First-principles data

r2SCAN meta-GGA gives Zn2Al2S5 (P21) a ΔE_hull of 15 meV/atom, a crystal binding energy relative to isolated atoms of 3.91 eV per atom and a density of 3.06 g/cc.
r2SCAN meta-GGA predicts that Sr3YIrO6 (R-3c, #167) has a ΔE_hull of 0.0 meV/atom, a crystal binding energy relative to isolated atoms of 5.82 eV per atom, a density of 6.76 g/cc and a formation energy with SOC of -2.763 eV per atom.